DFT results

Ni5PtSe8 (F-43m) / r²SCAN / number of electrons in occupied 3d states per Ni atom: 8.7 / centre of gravity of the occupied Ni 3d states with respect to the Fermi energy: -2.58 eV / number of electrons in occupied 5d states per Pt atom: 8.8 / centre of gravity of the occupied Pt 5d states with respect to the Fermi energy: -3.56 eV / number of electrons in occupied 4p states per Se atom: 4.4 / centre of gravity of the occupied Se 4p states with respect to the Fermi energy: -4.24 eV
C₄H₆ClN₃O₄ (P2₁/c) / r2SCAN+rVV10 / number of electrons in occupied 2p states per N atom: 3.9 / occupied N 2p band centre relative to the VBM: -5.30 eV / number of electrons in occupied 3p states per Cl atom: 1.4 / occupied Cl 3p band centre relative to the VBM: -7.64 eV
Ba₂CuAs₂O₈ (C2/m) / r2SCAN+U / number of electrons in occupied 4p states per As atom: 1.2 / occupied As 4p band centre relative to the VBM: -4.37 eV / number of electrons in occupied 2p states per O atom: 5.1 / occupied O 2p band centre relative to the VBM: -2.19 eV
PdRhTa₂ (I4/mmm) / r²SCAN / number of electrons in occupied 5d states per Ta atom: 3.9 / centre of gravity of the occupied Ta 5d states with respect to the Fermi energy: -2.53 eV / number of electrons in occupied 4d states per Rh atom: 8.2 / centre of gravity of the occupied Rh 4d states with respect to the Fermi energy: -3.12 eV / number of electrons in occupied 4d states per Pd atom: 9.1 / centre of gravity of the occupied Pd 4d states with respect to the Fermi energy: -4.12 eV
Y5Co2Te (I4/mcm) / r²SCAN / number of electrons in occupied 4d states per Y atom: 2.2 / centre of gravity of the occupied Y 4d states with respect to the Fermi energy: -1.60 eV / number of electrons in occupied 3d states per Co atom: 7.8 / centre of gravity of the occupied Co 3d states with respect to the Fermi energy: -1.76 eV / number of electrons in occupied 5s states per Te atom: 1.6 / centre of gravity of the occupied Te 5s states with respect to the Fermi energy: -12.56 eV
Zn₂Rh₇Sr₃ (R3̄m) / r²SCAN / number of electrons in occupied 4d states per Rh atom: 8.5 / centre of gravity of the occupied Rh 4d states with respect to the Fermi energy: -1.95 eV / number of electrons in occupied 3d states per Zn atom: 10 / centre of gravity of the occupied Zn 3d states with respect to the Fermi energy: -6.95 eV
GaMgON (Pca2₁) / r²SCAN / number of electrons in occupied 2p states per N atom: 4.4 / occupied N 2p band centre relative to the VBM: -1.92 eV
C₁₄H₁₄N₁₂O₆Zn (P1̄) / r2SCAN+rVV10 / number of electrons in occupied 2p states per N atom: 3.2 / occupied N 2p band centre relative to the VBM: -4.29 eV / number of electrons in occupied 1s states per H atom: 0.6 / occupied H 1s band centre relative to the VBM: -6.01 eV
La2PtCu3 (Pmm2) / r²SCAN / number of electrons in occupied 3d states per Cu atom: 9.7 / centre of gravity of the occupied Cu 3d states with respect to the Fermi energy: -3.09 eV
Y3Sc2S7 (C2/m) / r²SCAN / number of electrons in occupied 4d states per Y atom: 1.8 / number of electrons in occupied 3d states per Sc atom: 1.7 / number of electrons in occupied 3p states per S atom: 4.8 / centre of gravity of the occupied S 3p states with respect to the Fermi energy: -4.39 eV
Sc5Rh4Au (P4/mmm) / r²SCAN / number of electrons in occupied 3d states per Sc atom: 1.8 / centre of gravity of the occupied Sc 3d states with respect to the Fermi energy: -2.56 eV / number of electrons in occupied 4d states per Rh atom: 8.4 / centre of gravity of the occupied Rh 4d states with respect to the Fermi energy: -2.85 eV / number of electrons in occupied 5d states per Au atom: 9.6 / centre of gravity of the occupied Au 5d states with respect to the Fermi energy: -5.34 eV
GaPt₁₂Fe₃ (P4/mmm) / r²SCAN / number of electrons in occupied 3d states per Fe atom: 6.3 / centre of gravity of the occupied Fe 3d states with respect to the Fermi energy: -4.24 eV / number of electrons in occupied 5d states per Pt atom: 9.0 / centre of gravity of the occupied Pt 5d states with respect to the Fermi energy: -3.63 eV / number of electrons in occupied 4s states per Ga atom: 1.3 / centre of gravity of the occupied Ga 4s states with respect to the Fermi energy: -6.98 eV
Ir₄Ca₂GeSi₃ (P4̄m2) / r²SCAN / number of electrons in occupied 3p states per Si atom: 2.9 / centre of gravity of the occupied Si 3p states with respect to the Fermi energy: -4.33 eV
WIr3 (Pmmn) / r²SCAN / number of electrons in occupied 5d states per W atom: 4.9 / centre of gravity of the occupied W 5d states with respect to the Fermi energy: -3.89 eV / number of electrons in occupied 5d states per Ir atom: 7.8 / centre of gravity of the occupied Ir 5d states with respect to the Fermi energy: -4.08 eV
Ce(HCO₂)₃ (R3m) / r2SCAN+U / number of electrons in occupied 2p states per C atom: 1.9 / occupied C 2p band centre relative to the VBM: -7.81 eV / number of electrons in occupied 2p states per O atom: 4.6 / occupied O 2p band centre relative to the VBM: -5.05 eV
WNi5Ir4 (P-1) / r²SCAN / number of electrons in occupied 5d states per W atom: 4.9 / centre of gravity of the occupied W 5d states with respect to the Fermi energy: -3.86 eV / number of electrons in occupied 3d states per Ni atom: 8.8 / centre of gravity of the occupied Ni 3d states with respect to the Fermi energy: -2.09 eV / number of electrons in occupied 5d states per Ir atom: 8.0 / centre of gravity of the occupied Ir 5d states with respect to the Fermi energy: -3.65 eV